DFT results

Crystal & Space group & System & expt. & Functional & Remark & Result \\
\hline
Ba2 Br1 H2 I1 & #99 & - & - & r2SCAN+D3(BJ) & - & lowest optical phonon at the zone centre (negative if imaginary) 59.71 cm⁻¹; mean electronic relative permittivity 3.922; long-wavelength refractive index (mean over directions) 1.980; birefringence (extraordinary less ordinary index) -0.013 \\
Ag1 H1 Se1 & #39 & +1% isotropic strain within the (100) plane & - & HSE06+D3(BJ) & doubtful: it relaxed to a cell whose proportions differ from the given one's by over 8% & lowest optical phonon at the zone centre (negative if imaginary) 42.76 cm⁻¹ \\
Al2 P1 Sb1 & #160 & - & - & MACE-MPA-0 (machine-learned potential) & - & lowest optical phonon at the zone centre (negative if imaginary) 48.40 cm⁻¹ \\
intermetallic Ru$_{3}$Ir$_{5}$ & #119 & - & - & r2SCAN & - & elastic constant (C11) 616 GPa; elastic constant (C12) 238 GPa; elastic constant (C13) 239 GPa; elastic constant (C33) 612 GPa; elastic constant (C44) 292 GPa; elastic constant (C66) 293 GPa \\
Au4 Bi2 Ge1 S1 & #139 & - & - & HSE06 & - & density of states within about 0.2 eV of the Fermi level 0.325 states/eV per atom \\
RuO$_{2}$ (ruthenium oxide) & #136 & 300 K & - & r2SCAN & - & cubic forces at classical thermal displacements percent of harmonic 14; four phonon percent of heat carrying phonons scattering 3; tunnelling percent of conductivity 0.00 \\
AgPdAl$_{2}$O$_{4}$ (silver palladium aluminum oxide) & #166 & - & - & r2SCAN & - & bulk modulus 189 GPa \\
Ba2PdCuAl6 & R-3m & - & - & LDA & doubtful: it includes the strain energy of another functional's geometry & formation energy -0.36 eV per atom \\
B4 Ba1 O7 & #31 & - & - & r2SCAN & - & strongest Raman line 259 cm-1; strongest Raman line percent of area 14; strongest Raman line efficiency 5.7 ×10⁻⁹ per cm per sr; total Raman efficiency 40 ×10⁻⁹ per cm per sr; mean electronic permittivity 3.16 \\
As2 Ba2 Mn2 O1 & #12 & - & - & r2SCAN & without LO-TO splitting & highest zone-center phonon frequency 480 cm⁻¹ \\
tetragonal Ti$_{5}$Si$_{4}$(001)/cubic BAs(100) & - & - & - & r2SCAN+rVV10 with HSE06 band edges & this method failed a lab check: a barrier's change between two metals on one substrate & electron barrier 1.28 eV; hole barrier 0.471 eV \\
zinc-blende MgSe & F-43m & +3.38% shear strain between [001] and [110] & - & GLLB-SC & - & hole mass (harmonic mean over directions) 0.660 m_e \\
santarosaite (copper metaborate) & - & - & optical gap = 3.8 eV (onset of charge-transfer absorption; weaker crystal-field absorption at 1.35-2.5 eV) & r2SCAN+U+rVV10 & - & theoretical least direct gap 2.09 eV \\
CsNaTe (cesium sodium telluride) & #129 & 300 K & - & r2SCAN+rVV10 & - & cubic forces at classical thermal displacements percent of harmonic 26; four phonon percent of heat carrying phonons scattering 16; tunnelling percent of conductivity 4 \\
La4Sb3S & R-3m & - & - & r2SCAN & - & bulk modulus 60 GPa \\
Mg$_{2}$HgS$_{3}$ (magnesium mercury sulfide) & #43 & Hg vacancy & - & r2SCAN with HSE06 band edges & further charges may be stable & zero phonon line (electron capture at charge +2) 1.48 eV; relaxation energy (electron capture at charge +2) 1.34 eV \\
wurtzite AlN & P63mc & Ge on Al's site next to interstitial N & - & HSE06 & the host may rearrange around Ge_Al–N_i(-4); Ge_Al–N_i(-4) may not be converged & transition level above valence band (-2/-4) 5.40 eV; transition level below conduction band (-2/-4) 0.20 eV \\
BiScIn$_{2}$S$_{6}$ (bismuth scandium indium sulfide) & #11 & - & - & r2SCAN+rVV10 & - & elastic constant (C11) 56.2 GPa; elastic constant (C12) 17.0 GPa; elastic constant (C13) 19.9 GPa; elastic constant (C22) 96.4 GPa; elastic constant (C23) 26.2 GPa; elastic constant (C33) 64.6 GPa \\
K$_{2}$IrOs$_{3}$O$_{12}$ (potassium iridium osmium oxide) & #5 & - & - & r2SCAN & - & electrons per atom (filled shells, O 2p) 4.8; band centre from the Fermi level (filled shells, O 2p) -4.38 eV \\
intermetallic ScNi$_{3}$ & #194 & - & - & r2SCAN & - & site moments (Sc) -0.07 μB; site moments (Ni) 0.27 μB \\
intermetallic MgZnAl$_{4}$ & #47 & - & - & r2SCAN & - & resistivity times mean free path along worst axis 8.14 ×10⁻¹⁶ Ω m² \\
intermetallic FeNi$_{3}$Pt$_{2}$ & #69 & - & - & r2SCAN & - & net magnetic moment 1.03 μB per atom \\
intermetallic Y$_{4}$Ni$_{3}$Ga$_{16}$ & #123 & - & - & r2SCAN & - & absorption of a small sphere in water (400 to 700 nm) 10 μm²/μm³; absorption of a small sphere in water (700 to 1350 nm) 3.6 μm²/μm³ \\
C2 Sb1 Sn1 Zr4 & #187 & - & - & MACE-MPA-0 (machine-learned potential) & - & lowest optical phonon at the zone centre (negative if imaginary) 70.09 cm⁻¹ \\
WC-type TaC & - & - & - & HSE06 & - & theoretical band gap 0.00 eV \\
AuIn$_{5}$S$_{8}$ (gold indium sulfide) & #216 & - & - & r2SCAN & - & nearest neighbours (Au–S) 2.47 Å; nearest neighbours (In–S) 2.52 Å \\
La$_{3}$InCrS$_{7}$ (lanthanum indium chromium sulfide) & #1 & - & - & r2SCAN & - & theoretical least direct gap 0.81 eV \\
As3 Bi4 S1(100) surface & #6 & 2 Bi termination above S & - & r2SCAN+rVV10 & - & work function 3.92 eV \\
SrLaAgSe3 & C2/m & - & - & PBEsol & - & bulk modulus 49 GPa \\
intermetallic HfAl$_{8}$ & #139 & - & - & HISS & - & volume 16.7 Å³ per atom \\
intermetallic Pd$_{2}$AuIn$_{4}$ & #12 & - & - & PBEsol & - & bulk modulus 92 GPa \\
As1 I2 Sb1 Zn4 & #121 & - & - & r2SCAN+rVV10 & - & formation energy -0.30 eV per atom \\